Calculated properties

## NiPd3Pt2Si3 (nickel palladium platinum silicide) (space group Amm2, No. 38)
PBE results
total spin moment per formula unit: 0.00 μB

## BaLa2MgCo (space group P4/mmm)
r2SCAN results
total magnetic moment per formula unit: 0.00 μB

## V4O3(PO4)2 (space group P-1)
r2SCAN results
net moment: 0.00 μB/formula unit

## CsSnAs (space group Pnma)
r2SCAN+rVV10 results
net magnetic moment: 0.00 μB per formula unit

## RbNaPb2Te3 (rubidium sodium lead telluride) (space group R3m, No. 160)
r2SCAN results
M_tot: 0.00 μB per formula unit

## YCr(PO4)2 (space group P-3m1, No. 164)
r2SCAN+U results
magnetic moment per formula unit: 0.00 μB

## CdI2-type manganous iodide
vdW-DF3-opt2 results
remark: in its own antiferromagnetic order
net moment per formula unit: 0.00 μB

## Ba2Mg3Si4 (space group C2/m)
r2SCAN results
net magnetic moment: 0.00 μB per formula unit

## Co-Fe compound CoFe (space group C2/m, No. 12)
mBEEF results
net magnetic moment per f.u.: 4.22 μB

## Ba3Mn7O10 (barium manganese oxide) (space group Pmmm, No. 47)
r2SCAN+U results
total spin moment: 0.00 μB per formula unit

## YFeOSe2 (space group C2/m)
AM05 results
remark: another spin order may be lower
magnetic moment: 1.33 μB/formula unit

## HfSi3C4 (space group P3m1, No. 156)
PBE results
net magnetic moment: 0.00 μB per formula unit

## Li4Sr2YAlSiN6 (space group Cm)
r2SCAN results
magnetic moment: 0.00 μB/formula unit

## Sr3HfTiMnO9 (space group P3m1, No. 156)
PBEsol results
remark: another spin order may be lower
net magnetic moment per f.u.: 3.0 μB

## BaLaIrH6Te (space group P2/m)
r2SCAN results
total magnetic moment: 0.00 μB per formula unit

## Cr-Pt-Pb compound CrPt6Pb (space group P4/mmm, No. 123)
PBEsol+SOC results
remark: another spin order may be lower
magnetic moment: 2.80 μB per formula unit

## orthorhombic MgB12C2
r2SCAN results
magnetic moment: 0.00 μB per formula unit

## thallium vanadium sulfide (space group I-43m, No. 217)
r2SCAN+rVV10 results
net moment: 0.00 μB/formula unit

## Zn2MoTc2N6 (zinc molybdenum technetium nitride) (space group Cm, No. 8)
r2SCAN results
net moment: 0.00 μB/formula unit

## KBS2O8 (space group P1, No. 1)
HSE06 results
total magnetic moment: 0.00 μB/formula unit

## C20H26CoF8N4O10 (space group P-1, No. 2)
r2SCAN+rVV10 results
magnetic moment: 3.00 μB per formula unit

## BeZnH4 (space group C2221)
r2SCAN+rVV10 results
net magnetic moment: 0.00 μB per formula unit

## Sr2AgInAs2H2 (space group P-4m2)
r2SCAN results
net moment per formula unit: 0.00 μB

## La3Lu2Al3O12 (lanthanum lutetium aluminum oxide) (space group Ia-3d, No. 230)
r2SCAN results
net moment: 0.00 μB/formula unit

## Sc-Hf compound Sc5Hf (space group C2/m, No. 12)
r2SCAN results
magnetic moment: 0.00 μB per formula unit

## KLiUTe3 (space group Cmcm)
r2SCAN+rVV10 results
magnetic moment: 0.00 μB per formula unit

## BaHgSe2 (space group Pnma)
r2SCAN+rVV10 results
net magnetic moment: 0.00 μB/formula unit

## Cu2TaO4 (space group Ccc2)
r2SCAN results
total magnetic moment per formula unit: 0.00 μB

## La4TeS3 (space group R-3m)
LDA results
total magnetic moment per formula unit: 0.00 μB

## FeCuSi (iron copper silicide) (space group P63/mmc, No. 194)
PBEsol results
remark: not the ground state
total spin moment: 1.19 μB per formula unit

## Ta-W-Mn compound Ta2W3Mn (space group R-3m, No. 166)
HSE06 results
remark: another spin order may be lower
M_tot: 3.36 μB per formula unit

## GeOF2 (space group C2/c)
rev-vdW-DF2 results
total spin moment per formula unit: 0.00 μB